compound; symmetry; functional; remark; undoped Seebeck coefficient (300 K) [μV/K]; undoped Seebeck coefficient (600 K) [μV/K]; undoped Seebeck coefficient (900 K) [μV/K]
OsSi2; C2/m, No. 12; HSE06 + SOC; -; 118; 77; 61
Nb2PdS6; C2/m; r²SCAN + SOC; The undoped crystal's own electrons and holes change the coefficient by 10 μV/K or more up to 10²⁰ per cm³ at 300 K, up to 10²⁰ at 600 K and up to 10²¹ at 900 K, and the second set's often at heavier doping and lower temperature too. Those values, of which some even have their sign reversed, hang on the overlap, and on giving electrons and holes the same relaxation time. r2SCAN can close a real gap. HSE06 gives these bands a gap of 0.01 eV; -19; -21; -20